First-principles data

crystal; space group; theory; result
Hf18Si19; P-4m2; r²SCAN; "unit-cell volume (37 atoms) 628.3 Å³; volume per atom 16.98 Å³"
IrAlO4; I41md; GGA-PBEsol; volume of the unit cell (Z = 4) 233.3 Å³
YNiSi3; Cmmm; GGA-PBE; "cell volume V 328.6 Å³; number of formula units Z 4"
AlGa3Sb4; P-43m; PET-OMAD-S+D3(BJ) (machine-learned potential); volume of the conventional unit cell (8 atoms) 221.4 Å³
CsCl-type LaCd; -; DFT-LDA; cell volume (Z = 1) 55.56 Å³
Y2ZnSn; P2_1/m; PET-OMat-S (machine-learned potential); cell volume V (Z = 2) 207.7 Å³
GdSnO; P4/nmm; GGA-PBEsol; unit cell volume (6 atoms) 121.5 Å³
Cu5Zn2Al5; R-3m; r²SCAN; "unit cell volume (hexagonal axes, 36 atoms) 507.6 Å³; volume per atom 14.10 Å³"
chalcopyrite zinc tin nitride; -; ωB97X; "cell volume 217.4 Å³; number of atoms in the cell 16"
GaSnSbO6; P312; HSE; cell volume (9 atoms) 99.45 Å³
Au4Cu2Zn3; C2/m; r²SCAN; "unit-cell volume 270.2 Å³; number of formula units Z 2"
Ru2Cu; Fm-3m; MS2; unit cell volume (12 atoms) 174.2 Å³
Li5H4F; R-3m; r2SCAN+D3(BJ); "cell volume (hexagonal axes) 231.8 Å³; number of atoms in the cell 30; volume per atom 7.728 Å³"
fcc palladium monohydride; -; optB88-vdW; volume of the conventional unit cell (8 atoms) 70.80 Å³
W3S4Se2; Cm; PBE+D3(BJ); "volume of the unit cell 327.2 Å³; number of atoms in the cell 18; volume per atom 18.18 Å³"
Ir2CoNi5Si8; Pm; MACE-MPA-0 (machine-learned potential); "conventional cell volume (16 atoms) 203.1 Å³; volume per atom 12.70 Å³"